Computed values

When RbNiMn2O6 (Cm, No. 8) is calculated with r2SCAN, the ρ is 4.10 g/cm³ and the atomisation energy per atom is 4.73 eV per atom.
When (H3O)PbI3 (R3c, No. 161) is calculated with r2SCAN, the ρ is 4.42 g/cm³, the energy relative to competing phases is 20 meV per atom and the atomisation energy per atom is 2.75 eV per atom.
When β1-Ni3Si (+1.6% uniaxial deformation along [111]) is calculated with r2SCAN (remark: doubtful), the DOS near E_F (about ±0.2 eV) is 0.473 states/eV per atom.
We ran MS2 on full-Heusler TiNi2Sn and found that its theoretical energy band gap is 0.00 eV. Measurements on it find a band gap of 0 eV (Heusler, a metal, no gap).
We ran PBEsol, quasi-harmonic to first order on rock salt SnSb (Fm-3m, No. 225) and found that its average linear thermal expansion coefficient from 300 to 1000 K calculated with PBEsol is 17.0 ppm/K, its α_L (directional mean, 300 K, PBEsol) is 16.6 ppm/K, its PBEsol Grüneisen parameter γ at room temperature is 1.98 and its thermal pressure coefficient αK_T at room temperature (PBEsol) is 2.89 MPa/K. Measurements on SnSb (phase not stated) find a linear thermal expansion coefficient of 15.8 10⁻⁶/K (298 K).
When NdNiAs (P63/mmc, No. 194) (compare: mixture) is calculated with LDA against the same mixture, the LDA energy relative to the mixture of competing phases is -64 meV per atom.
When MgCdSe2 (I-42d) is calculated with r²SCANh, the atomic volume is 27.4 Å^3/atom.
When rock salt ScS is calculated with PBE, the DOS near E_F (about ±0.2 eV) is 0.543 states/eV per atom and the mean magnitude of the group velocity on the Fermi surface is 7.150 10⁵ m/s.